First-principles data

Compound & Space group & Method & vib. entropy (50 K) [J/(mol K)] & vib. entropy (100 K) [J/(mol K)] & vib. entropy (200 K) [J/(mol K)] & vib. entropy (298 K) [J/(mol K)] & vib. entropy (600 K) [J/(mol K)] & vib. entropy (1000 K) [J/(mol K)] \\
\hline
triclinic CuSb$_6$O$_8$(SO$_4$)$_2$ & P$\bar{1}$ & r2SCAN+rVV10 & 68 & 188 & 395 & 560 & 922 & 1220 \\
KCuSe & P63/mmc & r2SCAN meta-GGA & 15.6 & 46.5 & 90.9 & 119.1 & 170.4 & 208.5 \\
orthorhombic cesium telluride (Cs$_2$Te$_5$) & Cmcm & r2SCAN+rVV10 & 95.9 & 193.2 & 306.6 & 374.5 & 495.6 & 585.2 \\
rhombohedral CoSi(BO$_3$)$_2$ & R$\bar{3}$ & r2SCAN+U & 2 & 14 & 58 & 105 & 227 & 339 \\
Ba5Ta4O15 & P-3m1 & r2SCAN meta-GGA & 53 & 175 & 403 & 581 & 950 & 1243 \\
monoclinic Ba$_6$TeSe$_5$ & C2/m & r2SCAN+rVV10 & 97 & 247 & 437 & 553 & 761 & 913 \\
hexagonal intermetallic ZrMn$_6$Sn$_6$ & P6/mmm & r2SCAN meta-GGA & 55 & 176 & 361 & 484 & 705 & 870 \\
trigonal Zr(HPO$_3$)$_2$ & P$\bar{3}$ & r2SCAN+rVV10 & 18 & 52 & 119 & 176 & 308 & 427 \\
trigonal gallium aluminum oxide (Ga$_2$Al$_4$O$_9$) & P$\bar{3}$c1 & r2SCAN meta-GGA & 3 & 22 & 99 & 183 & 392 & 570 \\
monoclinic lead chromium fluoride (Pb$_2$CrF$_7$) & P2$_1$/c & r2SCAN+U & 44 & 110 & 222 & 304 & 465 & 590 \\
monoclinic Ta$_4$CN & C2/m & r2SCAN meta-GGA & 10.8 & 45.0 & 105.6 & 150.6 & 243.6 & 316.8 \\
monoclinic BaSeF & C2/m & r2SCAN+rVV10 & 15.9 & 43.8 & 85.5 & 113.1 & 164.1 & 201.9 \\
orthorhombic MgGeN$_2$ & Pna2$_1$ & r2SCAN meta-GGA & 1.6 & 9.6 & 33.2 & 56.8 & 112.8 & 160.0 \\
orthorhombic indium niobium oxide (InNbO$_4$) & Pnc2 & r2SCAN meta-GGA & 6.0 & 25.8 & 72.6 & 113.4 & 202.8 & 275.4 \\
K3YF6 & P21/c & r2SCAN meta-GGA & 44 & 120 & 244 & 331 & 497 & 622 \\
orthorhombic calcium vanadium oxide (Ca$_2$VO$_3$) & Immm & r2SCAN+U & 2.4 & 18.6 & 67.8 & 112.8 & 206.4 & 280.2 \\
tetragonal NiIrSbO$_6$ & P4$_2$nm & r2SCAN+U & 6.3 & 29.7 & 90.9 & 147.6 & 278.1 & 386.1 \\
tetragonal barium zinc silicide (BaZn$_2$Si$_2$) & I4/mmm & r2SCAN meta-GGA & 18.0 & 59.0 & 125.0 & 170.0 & 254.0 & 317.5 \\
tetragonal magnesium manganese vanadium oxide (Mg$_6$MnVO$_8$) & P4/mmm & r2SCAN+U & 3 & 30 & 136 & 243 & 485 & 678 \\
rhombohedral YMn3(BO3)4 & No. 146 & r2SCAN+U & 12 & 58 & 180 & 290 & 552 & 780 \\
rhombohedral InSiTe & R$\bar{3}$m & r2SCAN+rVV10 & 20.1 & 45.9 & 84.6 & 111.3 & 161.4 & 199.2 \\
Bi4SnS7 & P-3m1 & r2SCAN+rVV10 & 78 & 190 & 358 & 469 & 673 & 824 \\
orthorhombic MnSe$_2$O$_5$ & Pbcn & r2SCAN+U & 17.6 & 56.0 & 128.0 & 184.8 & 304.8 & 401.6 \\
antiperovskite Ca$_3$SnO & - & r2SCAN meta-GGA & 12.5 & 47.5 & 109.5 & 153.5 & 236.5 & 299.5 \\
monoclinic barium lanthanum ruthenium oxide (Ba$_4$LaRu$_3$O$_{12}$) & C2/m & r2SCAN meta-GGA & 62 & 174 & 372 & 524 & 838 & 1084 \\
orthorhombic Sr$_2$Si$_2$O$_5$(OH)$_2$·H$_2$O & Fdd2 & r2SCAN meta-GGA & 18 & 64 & 162 & 243 & 432 & 602 \\
CrB-type TaB & - & r2SCAN meta-GGA & 1.6 & 8.6 & 23.8 & 37.0 & 66.4 & 90.6 \\
orthorhombic strontium iron oxide (Sr$_2$FeO$_3$) & Immm & r2SCAN+U & 9.0 & 39.0 & 101.4 & 150.0 & 246.6 & 321.0 \\
orthorhombic AgC$_6$F$_5$ & Cmcm & r2SCAN+rVV10 & 34 & 78 & 156 & 220 & 365 & 497 \\
hexagonal potassium silver telluride (KAgTe) & P6$_3$/mmc & r2SCAN+rVV10 & 28.5 & 65.7 & 112.8 & 141.9 & 193.5 & 231.6 \\
tetragonal MgHgSi$_2$As$_4$ & I$\bar{4}$ & r2SCAN meta-GGA & 38.4 & 95.2 & 189.6 & 257.6 & 389.6 & 489.6 \\
orthorhombic rubidium cobalt selenide (RbCo$_2$Se$_3$) & Cmcm & r2SCAN meta-GGA & 48.6 & 108.0 & 192.0 & 247.8 & 349.2 & 425.4 \\